First-principles data

| crystal | space group | system | functional | remark | result | measured |
|---|---|---|---|---|---|---|
| MnBa$_{2}$Se$_{3}$ | Pnma, orthorhombic | - | r²SCAN+rVV10 | - | energy above hull 0.0 meV/atom; cohesive energy 4.61 eV/atom; density 5.22 g/cm³ | - |
| MgInB4 | P6/mmm | - | mBEEF | - | theoretical band gap 0.0 eV | - |
| PdMoNb | P4/nmm, tetragonal | (001) biaxial strain, ε = +1% | CHGNet 0.3.0 (machine-learned potential) | - | lowest optical phonon at the zone centre (negative if imaginary) 58.49 cm⁻¹ | - |
| Cs2AuH | Cmcm | - | r²SCAN | - | r2SCAN gap without the coupling 0.56 eV | - |
| Pd5Au3 | Cmmm | - | r²SCAN | - | theoretical band gap 0.0 eV | - |
| Sn2TeS6 | P-31m | holes | HSE06 + SOC | - | Seebeck coefficient at 900 K (doping 1e+18 per cm³) 671 μV/K; Seebeck coefficient at 900 K (doping 1e+19 per cm³) 479 μV/K; Seebeck coefficient at 900 K (doping 1e+20 per cm³) 284 μV/K; Seebeck coefficient at 900 K (doping 1e+21 per cm³) 117 μV/K | - |
| zinc-blende Si$_{0.5}$Ge$_{0.5}$ | F$\bar{4}$3m, cubic | $\mathrm{V_{Ge}}$-$\mathrm{V_{Ge}}$, ordered mixed crystal | HSE06 | v_Ge–v_Ge(-1) can rearrange into a lower defect | net spin moment (charge -1) 1 μB | - |
| Y2PtAuIn4 | Amm2 | - | r²SCAN | - | electrons per atom (filled shells, In 5s) 1.1; band centre from the Fermi level (filled shells, In 5s) -6.36 eV; electrons per atom (filled shells, In 5p) 2.3; band centre from the Fermi level (filled shells, In 5p) -3.26 eV | - |
| ReTm$_{6}$O$_{12}$ | R$\bar{3}$, rhombohedral | - | r²SCAN | - | rms displacement along one axis at 298 K (Tm) 0.067 Å; rms displacement along one axis at 298 K (Re) 0.055 Å; rms displacement along one axis at 298 K (O) 0.081 Å | - |
| InAlP2 | P-4m2 | +3% uniaxial strain along [001] | MACE-MPA-0 (machine-learned potential) | - | energy relative to the unstrained cell 4.359 meV/atom; uniaxial stress, positive in tension 1.988 GPa | - |
| EuCo4As3 | P4/mmm | fixed EuCo4P3 cell | PBEsol | - | net moment 0.9 μB/atom | - |
| Fe$_{3}$LaGe$_{2}$ | P6$_{3}$/mmc, hexagonal | moments aligned ferromagnetically | r²SCAN | - | energy of formation -0.4 eV/atom | - |
| AuCsO$_{2}$ | Cmcm, orthorhombic | - | r²SCAN | - | quadrupole coupling size (O) 8.79 MHz; highest NQR line (O) 2.57 MHz | - |
| Tl2BaPbCl6 | P21/c | - | r²SCAN+rVV10 | - | theoretical band gap 4.2 eV | - |
| MnTiO3 | Cmcm | - | r²SCAN + SOC | - | magnetic anisotropy constant 0.11 MJ/m³; magnetic anisotropy energy 0.050 meV per magnetic atom | - |
| a-Ge$_{25}$Sb$_{25}$Te$_{50}$ (at.%) | - | - | r²SCAN+rVV10 | a learned potential made the glass; its conductivities tend to be high | Cahill-Pohl minimum thermal conductivity at 300 K 0.28 W/(m K); Cahill-Pohl minimum thermal conductivity at high temperature 0.28 W/(m K); longitudinal speed of sound 2.44 km/s; transverse speed of sound 1.35 km/s | - |
| Sc$_{2}$SeBr$_{2}$ | R$\bar{3}$m, rhombohedral | - | r²SCAN+rVV10 | - | permittivity at 633 nm (ε1) -1.1; permittivity at 633 nm (ε2) 8.2 | - |
| L21 Co$_{2}$FeSi | - | - | LDA | - | net moment 1.2 μB/atom | saturation moment per atom 1.49 μB (bulk) |
| As$_{2}$SeS$_{2}$ | P2$_{1}$/c, monoclinic | absolute temperature 300 K | r²SCAN+rVV10 | - | frequency below which heat is carried (50%) 31 cm-1; frequency below which heat is carried (90%) 103 cm-1 | - |
| Sr(SCN)2 | C2/c | - | r²SCAN | - | mean Bader basin volume (Sr) 18.4 Å³; mean Bader basin volume (C) 10.3 Å³; mean Bader basin volume (N) 19.0 Å³; mean Bader basin volume (S) 28.8 Å³ | - |
| Nd$_{3}$WO$_{9}$B | P6$_{3}$, hexagonal | - | r²SCAN | 4f levels left out | energy above hull 0.0 meV/atom; density 7.05 g/cm³; formation energy with spin-orbit coupling -3.257 eV/atom | - |
| BiTeS | C2/m, monoclinic | - | rVV10 | - | theoretical band gap 0.0 eV | - |
| Pt$_{3}$V$_{2}$Se$_{5}$Te$_{5}$ | Cm, monoclinic | free-standing 2D crystal, layer number N = 1 | r²SCAN+D3(BJ) | - | cleavage energy 0.5 J/m2 | - |
| HfMnLaO$_{5}$ | Pnma, orthorhombic | - | r²SCAN+U | - | density 7.05 g/cm³; energy above competing phases 142 meV/atom | - |